DFT results

Q: What does BEEF-vdW give for Ca2MgCu2 in Immm?
A: The E_f is -0.18 eV atom⁻¹.

Q: What does DFT-LDA give for WTiMo2Te8 in #8 (remark: doubtful: it includes the strain energy of another functional's geometry)?
A: The E_f is -0.23 eV atom⁻¹.

Task: estimate the HSE06+D3 result for PbIF in #129.
Answer: E_f -1.55 eV atom⁻¹

Q: What does r2SCAN+rVV10 give for Sr3ZrBi5 in P63/mcm?
A: The E_f is -0.77 eV atom⁻¹.

Q: What does r²SCAN give for SrCaCd in #127?
A: The E_f is -0.23 eV atom⁻¹.

Q: What does GGA-PBEsol give for SrAs2O6 in P-31m?
A: The E_f is -1.90 eV atom⁻¹.

Q: What does r2SCAN+rVV10 give for Mo8O23 in P2/c (no spin)?
A: The E_f is -2.10 eV atom⁻¹.
When Mo8O23 (P2/c) is measured, the formation enthalpy is -5823.8 kJ/mol (298 K).

Q: What does r²SCAN give for LiSn in #139?
A: The E_f is -0.30 eV atom⁻¹.
As measured, LiSn (ζ) has a formation enthalpy of -70.2 kJ/mol, or -0.364 eV/atom.